First-principles data

I4mm Pb2ZrTiO6(110) [perovskite (100)] on P21/c ZnAs2(100) / r2SCAN+rVV10 / shortest distance across: 1.79 Å